First-principles data

At the r²SCAN+rVV10 level, La6Bi2AsTe3 (C2/m) shows a 5s-projected local density of states at the Fermi level per eV per tellurium atom of 0.003 and a 5p-projected local density of states at the Fermi level per eV per tellurium atom of 0.061.
According to r2SCAN, V6PtGa (Pm-3) has a 3d-projected local density of states at the Fermi level per eV per vanadium atom of 1.01, a 5d-projected local density of states at the Fermi level per eV per platinum atom of 0.26, a 4s-projected local density of states at the Fermi level per eV per gallium atom of 0.026 and a 4p-projected local density of states at the Fermi level per eV per gallium atom of 0.19.
According to r2SCAN, Sc2FeGa8 (P4/mmm) has a 3d-projected local density of states at the Fermi level per eV per scandium atom of 0.42, a 3d-projected local density of states at the Fermi level per eV per iron atom of 0.79, a 4s-projected local density of states at the Fermi level per eV per gallium atom of 0.041 and a 4p-projected local density of states at the Fermi level per eV per gallium atom of 0.16.
According to r2SCAN, Sr2AgGa4Al3 (P-4m2) has a 4d-projected local density of states at the Fermi level per eV per strontium atom of 0.29, a 4d-projected local density of states at the Fermi level per eV per silver atom of 0.077, a 4s-projected local density of states at the Fermi level per eV per gallium atom of 0.041, a 4p-projected local density of states at the Fermi level per eV per gallium atom of 0.34 and a 3p-projected local density of states at the Fermi level per eV per aluminum atom of 0.18.
At the r2SCAN level, Hf2InP (R-3m) shows a 5d-projected local density of states at the Fermi level per eV per hafnium atom of 0.49, a 5s-projected local density of states at the Fermi level per eV per indium atom of 0.007, a 5p-projected local density of states at the Fermi level per eV per indium atom of 0.15 and a 3p-projected local density of states at the Fermi level per eV per phosphorus atom of 0.037.
According to r2SCAN, Zr3Rh4Zn (R-3m) has a 4d-projected local density of states at the Fermi level per eV per zirconium atom of 0.67, a 4d-projected local density of states at the Fermi level per eV per rhodium atom of 0.75 and a 3d-projected local density of states at the Fermi level per eV per zinc atom of 0.008.
According to r2SCAN, PuFeC2 (P4/nmm) has a 6d-projected local density of states at the Fermi level per eV per plutonium atom of 0.22, a 5f-projected local density of states at the Fermi level per eV per plutonium atom of 1.02, a 3d-projected local density of states at the Fermi level per eV per iron atom of 0.38 and a 2p-projected local density of states at the Fermi level per eV per carbon atom of 0.072.
At the r2SCAN level, ZrCo4Pt (F-43m) shows a 4d-projected local density of states at the Fermi level per eV per zirconium atom of 0.75, a 3d-projected local density of states at the Fermi level per eV per cobalt atom of 1.27 and a 5d-projected local density of states at the Fermi level per eV per platinum atom of 0.55.
At the r2SCAN level, NiCu3 (P4/mmm) shows a 3d-projected local density of states at the Fermi level per eV per nickel atom of 0.96 and a 3d-projected local density of states at the Fermi level per eV per copper atom of 0.14.
According to r2SCAN, Y2Pd4Au3 (C2/m) has a 4d-projected local density of states at the Fermi level per eV per yttrium atom of 0.48, a 4d-projected local density of states at the Fermi level per eV per palladium atom of 0.15 and a 5d-projected local density of states at the Fermi level per eV per gold atom of 0.064.
According to r2SCAN, Ba2YO4 (I4/mmm) has a 5d-projected local density of states at the Fermi level per eV per barium atom of 0.064, a 4d-projected local density of states at the Fermi level per eV per yttrium atom of 0.021 and a 2p-projected local density of states at the Fermi level per eV per oxygen atom of 0.88.
According to r2SCAN, MnNi12Zn3 (P4/mmm) has a 3d-projected local density of states at the Fermi level per eV per manganese atom of 0.42, a 3d-projected local density of states at the Fermi level per eV per nickel atom of 0.68 and a 3d-projected local density of states at the Fermi level per eV per zinc atom of 0.026.